First-principles data

non-crystalline germanium-antimony-selenium (12 at.% Ge, 19 at.% Sb and 69 at.% Se) by r²SCAN+rVV10 (remark: a learned potential made the glass) => phonon heat capacity C_v(100 K) in the harmonic approximation 0.209 J g⁻¹ K⁻¹, phonon heat capacity C_v(150 K) in the harmonic approximation 0.245 J g⁻¹ K⁻¹, phonon heat capacity C_v(200 K) in the harmonic approximation 0.262 J g⁻¹ K⁻¹, phonon heat capacity C_v(250 K) in the harmonic approximation 0.271 J g⁻¹ K⁻¹, phonon heat capacity C_v(300 K) in the harmonic approximation 0.276 J g⁻¹ K⁻¹, phonon heat capacity C_v(400 K) in the harmonic approximation 0.281 J g⁻¹ K⁻¹
non-crystalline Zn16.3In11.4Hf7.3Ge5.7O59.3 by r²SCAN+rVV10 (remark: a learned potential made the glass) => phonon heat capacity C_v(500 K) in the harmonic approximation 0.447 J g⁻¹ K⁻¹, phonon heat capacity C_v(600 K) in the harmonic approximation 0.460 J g⁻¹ K⁻¹
non-crystalline In27.7Si10.2O62 by r²SCAN+rVV10 (remark: a learned potential made the glass) => phonon heat capacity C_v(500 K) in the harmonic approximation 0.488 J g⁻¹ K⁻¹, phonon heat capacity C_v(600 K) in the harmonic approximation 0.507 J g⁻¹ K⁻¹
amorphous Al59P23Si18 oxide by r²SCAN+rVV10 (remark: a learned potential made the glass) => phonon heat capacity C_v(100 K) in the harmonic approximation 0.252 J g⁻¹ K⁻¹, phonon heat capacity C_v(150 K) in the harmonic approximation 0.411 J g⁻¹ K⁻¹, phonon heat capacity C_v(200 K) in the harmonic approximation 0.547 J g⁻¹ K⁻¹, phonon heat capacity C_v(250 K) in the harmonic approximation 0.661 J g⁻¹ K⁻¹, phonon heat capacity C_v(300 K) in the harmonic approximation 0.755 J g⁻¹ K⁻¹, phonon heat capacity C_v(400 K) in the harmonic approximation 0.892 J g⁻¹ K⁻¹
amorphous Fe57B35Zr8 by DFT (r2SCAN) (remark: a learned potential made the glass) => phonon heat capacity C_v(100 K) in the harmonic approximation 0.218 J g⁻¹ K⁻¹, phonon heat capacity C_v(150 K) in the harmonic approximation 0.322 J g⁻¹ K⁻¹, phonon heat capacity C_v(200 K) in the harmonic approximation 0.391 J g⁻¹ K⁻¹, phonon heat capacity C_v(250 K) in the harmonic approximation 0.439 J g⁻¹ K⁻¹, phonon heat capacity C_v(300 K) in the harmonic approximation 0.472 J g⁻¹ K⁻¹, phonon heat capacity C_v(400 K) in the harmonic approximation 0.511 J g⁻¹ K⁻¹
amorphous Zn46In35Ga19 oxide by r²SCAN+rVV10 (remark: a learned potential made the glass) => phonon heat capacity C_v(100 K) in the harmonic approximation 0.200 J g⁻¹ K⁻¹, phonon heat capacity C_v(150 K) in the harmonic approximation 0.286 J g⁻¹ K⁻¹, phonon heat capacity C_v(200 K) in the harmonic approximation 0.351 J g⁻¹ K⁻¹, phonon heat capacity C_v(250 K) in the harmonic approximation 0.398 J g⁻¹ K⁻¹, phonon heat capacity C_v(300 K) in the harmonic approximation 0.432 J g⁻¹ K⁻¹, phonon heat capacity C_v(400 K) in the harmonic approximation 0.473 J g⁻¹ K⁻¹
non-crystalline Ta19.8W7.7O72.5 by r²SCAN+rVV10 (remark: a learned potential made the glass) => phonon heat capacity C_v(100 K) in the harmonic approximation 0.132 J g⁻¹ K⁻¹, phonon heat capacity C_v(150 K) in the harmonic approximation 0.191 J g⁻¹ K⁻¹, phonon heat capacity C_v(200 K) in the harmonic approximation 0.236 J g⁻¹ K⁻¹, phonon heat capacity C_v(250 K) in the harmonic approximation 0.270 J g⁻¹ K⁻¹, phonon heat capacity C_v(300 K) in the harmonic approximation 0.297 J g⁻¹ K⁻¹, phonon heat capacity C_v(400 K) in the harmonic approximation 0.332 J g⁻¹ K⁻¹
non-crystalline germanium-arsenic-selenium (42 at.% Ge, 24 at.% As and 34 at.% Se) by r²SCAN+rVV10 (remark: a learned potential made the glass) => phonon heat capacity C_v(100 K) in the harmonic approximation 0.223 J g⁻¹ K⁻¹, phonon heat capacity C_v(150 K) in the harmonic approximation 0.271 J g⁻¹ K⁻¹, phonon heat capacity C_v(200 K) in the harmonic approximation 0.294 J g⁻¹ K⁻¹, phonon heat capacity C_v(250 K) in the harmonic approximation 0.306 J g⁻¹ K⁻¹, phonon heat capacity C_v(300 K) in the harmonic approximation 0.314 J g⁻¹ K⁻¹, phonon heat capacity C_v(400 K) in the harmonic approximation 0.321 J g⁻¹ K⁻¹
non-crystalline Ca16.1Si15.3Al8.8O59.8 by r²SCAN+rVV10 (remark: a learned potential made the glass) => phonon heat capacity C_v(100 K) in the harmonic approximation 0.289 J g⁻¹ K⁻¹, phonon heat capacity C_v(150 K) in the harmonic approximation 0.445 J g⁻¹ K⁻¹, phonon heat capacity C_v(200 K) in the harmonic approximation 0.568 J g⁻¹ K⁻¹, phonon heat capacity C_v(250 K) in the harmonic approximation 0.664 J g⁻¹ K⁻¹, phonon heat capacity C_v(300 K) in the harmonic approximation 0.741 J g⁻¹ K⁻¹, phonon heat capacity C_v(400 K) in the harmonic approximation 0.851 J g⁻¹ K⁻¹
amorphous La40Zr31Ti29 oxide by r²SCAN+rVV10 (remark: a learned potential made the glass) => phonon heat capacity C_v(100 K) in the harmonic approximation 0.184 J g⁻¹ K⁻¹, phonon heat capacity C_v(150 K) in the harmonic approximation 0.276 J g⁻¹ K⁻¹, phonon heat capacity C_v(200 K) in the harmonic approximation 0.345 J g⁻¹ K⁻¹, phonon heat capacity C_v(250 K) in the harmonic approximation 0.395 J g⁻¹ K⁻¹, phonon heat capacity C_v(300 K) in the harmonic approximation 0.431 J g⁻¹ K⁻¹, phonon heat capacity C_v(400 K) in the harmonic approximation 0.475 J g⁻¹ K⁻¹
amorphous Fe68Nb16Si16 by DFT (r2SCAN) (remark: a learned potential made the glass; some cells are partly ordered) => phonon heat capacity C_v(500 K) in the harmonic approximation 0.420 J g⁻¹ K⁻¹, phonon heat capacity C_v(600 K) in the harmonic approximation 0.424 J g⁻¹ K⁻¹
non-crystalline Zn23.2Ga16.7Hf3.9O56.1 by r²SCAN+rVV10 (remark: a learned potential made the glass) => phonon heat capacity C_v(100 K) in the harmonic approximation 0.206 J g⁻¹ K⁻¹, phonon heat capacity C_v(150 K) in the harmonic approximation 0.295 J g⁻¹ K⁻¹, phonon heat capacity C_v(200 K) in the harmonic approximation 0.363 J g⁻¹ K⁻¹, phonon heat capacity C_v(250 K) in the harmonic approximation 0.413 J g⁻¹ K⁻¹, phonon heat capacity C_v(300 K) in the harmonic approximation 0.450 J g⁻¹ K⁻¹, phonon heat capacity C_v(400 K) in the harmonic approximation 0.497 J g⁻¹ K⁻¹
non-crystalline SiB4.375C7.125 (2.946 g/cc) by r²SCAN+rVV10 (remark: a learned potential made the glass; the glass is under strong stress) => phonon heat capacity C_v(500 K) in the harmonic approximation 1.31 J g⁻¹ K⁻¹, phonon heat capacity C_v(600 K) in the harmonic approximation 1.46 J g⁻¹ K⁻¹
amorphous Pb50Ta50 oxide by r²SCAN+rVV10 (remark: a learned potential made the glass) => phonon heat capacity C_v(100 K) in the harmonic approximation 0.132 J g⁻¹ K⁻¹, phonon heat capacity C_v(150 K) in the harmonic approximation 0.174 J g⁻¹ K⁻¹, phonon heat capacity C_v(200 K) in the harmonic approximation 0.205 J g⁻¹ K⁻¹, phonon heat capacity C_v(250 K) in the harmonic approximation 0.228 J g⁻¹ K⁻¹, phonon heat capacity C_v(300 K) in the harmonic approximation 0.245 J g⁻¹ K⁻¹, phonon heat capacity C_v(400 K) in the harmonic approximation 0.267 J g⁻¹ K⁻¹
non-crystalline In23.2Zn9Sn5.3Ga3.3O59.3 by r²SCAN+rVV10 (remark: a learned potential made the glass) => phonon heat capacity C_v(100 K) in the harmonic approximation 0.177 J g⁻¹ K⁻¹, phonon heat capacity C_v(150 K) in the harmonic approximation 0.256 J g⁻¹ K⁻¹, phonon heat capacity C_v(200 K) in the harmonic approximation 0.315 J g⁻¹ K⁻¹, phonon heat capacity C_v(250 K) in the harmonic approximation 0.359 J g⁻¹ K⁻¹, phonon heat capacity C_v(300 K) in the harmonic approximation 0.389 J g⁻¹ K⁻¹, phonon heat capacity C_v(400 K) in the harmonic approximation 0.428 J g⁻¹ K⁻¹
non-crystalline Sn20.3Zn19.5O60.2 by r²SCAN+rVV10 (remark: a learned potential made the glass) => phonon heat capacity C_v(500 K) in the harmonic approximation 0.484 J g⁻¹ K⁻¹, phonon heat capacity C_v(600 K) in the harmonic approximation 0.498 J g⁻¹ K⁻¹
amorphous Si58N30H12 at 2.165 g/cm³ by r²SCAN+rVV10 (remark: a learned potential made the glass) => phonon heat capacity C_v(500 K) in the harmonic approximation 0.972 J g⁻¹ K⁻¹, phonon heat capacity C_v(600 K) in the harmonic approximation 1.03 J g⁻¹ K⁻¹
amorphous As17Ge11Si10Se62 by r²SCAN+rVV10 (remark: a learned potential made the glass) => phonon heat capacity C_v(100 K) in the harmonic approximation 0.219 J g⁻¹ K⁻¹, phonon heat capacity C_v(150 K) in the harmonic approximation 0.267 J g⁻¹ K⁻¹, phonon heat capacity C_v(200 K) in the harmonic approximation 0.294 J g⁻¹ K⁻¹, phonon heat capacity C_v(250 K) in the harmonic approximation 0.309 J g⁻¹ K⁻¹, phonon heat capacity C_v(300 K) in the harmonic approximation 0.319 J g⁻¹ K⁻¹, phonon heat capacity C_v(400 K) in the harmonic approximation 0.329 J g⁻¹ K⁻¹
amorphous Fe90Ta10 by DFT (r2SCAN) (remark: a learned potential made the glass) => phonon heat capacity C_v(100 K) in the harmonic approximation 0.206 J g⁻¹ K⁻¹, phonon heat capacity C_v(150 K) in the harmonic approximation 0.274 J g⁻¹ K⁻¹, phonon heat capacity C_v(200 K) in the harmonic approximation 0.308 J g⁻¹ K⁻¹, phonon heat capacity C_v(250 K) in the harmonic approximation 0.327 J g⁻¹ K⁻¹, phonon heat capacity C_v(300 K) in the harmonic approximation 0.338 J g⁻¹ K⁻¹, phonon heat capacity C_v(400 K) in the harmonic approximation 0.349 J g⁻¹ K⁻¹
amorphous Si58Al42 oxynitride with 28% N by r²SCAN+rVV10 (remark: a learned potential made the glass) => phonon heat capacity C_v(500 K) in the harmonic approximation 0.984 J g⁻¹ K⁻¹, phonon heat capacity C_v(600 K) in the harmonic approximation 1.05 J g⁻¹ K⁻¹
non-crystalline SiN0.429 (2.607 g/cc) by r²SCAN+rVV10 (remark: a learned potential made the glass) => phonon heat capacity C_v(500 K) in the harmonic approximation 0.889 J g⁻¹ K⁻¹, phonon heat capacity C_v(600 K) in the harmonic approximation 0.930 J g⁻¹ K⁻¹